Calculated properties

crystal	symmetry	functional	result
chalcopyrite copper gallium sulfide	-	rev-vdW-DF2	volume of the unit cell 305.7 Å³; number of atoms in the cell 16
iron diarsenide	Pnnm	GGA-PBEsol	volume of the unit cell (6 atoms) 87.97 Å³; volume per atom 14.66 Å³
HgBi2	P-3m1	AM05	volume of the unit cell (3 atoms) 91.84 Å³
Zr4PdAu	P4/mmm	HISS	volume of the unit cell (Z = 1) 123.5 Å³; volume per atom 20.58 Å³
Cs3SO4F	P-43m	GGA-PBEsol	volume of the unit cell 204.4 Å³; number of atoms in the cell 9
Sr3Cu2Sc2O5S2	I4/mmm	PBE0	volume of the unit cell (28 atoms) 430.4 Å³
NaY6Zr2N9	R3m	r²SCAN	volume of the unit cell (hexagonal axes) 767.3 Å³; number of formula units Z 3
Mg3Ru	P63/mmc	MACE-MPA-0 (machine-learned potential)	volume of the unit cell (8 atoms) 140.0 Å³; volume per atom 17.50 Å³
Ta2V3Nb	R-3m	HSE12s	volume of the unit cell (hexagonal axes) 280.7 Å³; number of formula units Z 3; volume per atom 15.59 Å³
LaNiIn	P-62m	r²SCAN	volume of the unit cell (9 atoms) 201.2 Å³
KIr8Ga6Bi2	P4/mmm	r²SCAN	volume of the unit cell (17 atoms) 302.3 Å³
W3Mo2Te6S4	P1	r²SCAN	volume of the unit cell 366.3 Å³; number of formula units Z 1